Calculated properties

Crystal  Space group  Case  Functional  Remark  Result
Ti3Ta2Mn3  Immm  -  DFT (r2SCAN)  -  g(EF) 1.05 per eV per atom
Ba2Al3O6F  P-1  -  DFT (r2SCAN)  -  calculated Eg (direct) 5.10 eV
Mo2N  Pmmn  -  DFT-PBEsol  -  DOS near EF (about ±0.2 eV) 0.377 states/eV per atom; orientationally averaged unscreened plasma frequency 4.374 eV; product of resistivity and electron mean free path, averaged over directions 13.31 10⁻¹⁶ Ω m²
HfPtO4  Cmmm  relaxed from Cmmm  MS-PBEl  doubtful  directionally averaged hole effective mass (harmonic mean) 1.138 m₀
LaAuSb2  P4/nmm  -  HSE06+SOC  -  σa/τ (undoped, 300 K) 570 ×10¹⁸ per Ω m s; σa/τ (undoped, 600 K) 560 ×10¹⁸ per Ω m s; σa/τ (undoped, 900 K) 550 ×10¹⁸ per Ω m s; intrinsic electrical conductivity in the c direction divided by the relaxation time at room temperature 43 ×10¹⁸ per Ω m s; intrinsic electrical conductivity in the c direction divided by the relaxation time at 600 K 46 ×10¹⁸ per Ω m s; intrinsic electrical conductivity in the c direction divided by the relaxation time at 900 K 49 ×10¹⁸ per Ω m s
AgZn2InS4  I-42m  N substitutional on S (N_S)  DD-RSH-CAM  -  acceptor ionization energy (0/−) 1.05 eV; (0/−) level's depth below the conduction band minimum 1.70 eV
Zr4PN2S  P-6m2  -  DFT (r2SCAN)  -  wavelength of the reflectance dip 520 nm; R_min at the reflectivity dip 50 %
CuPdO2  P4_2/mmc  -  r2SCAN+U+rVV10  -  magnetic moment 0.0 μB/atom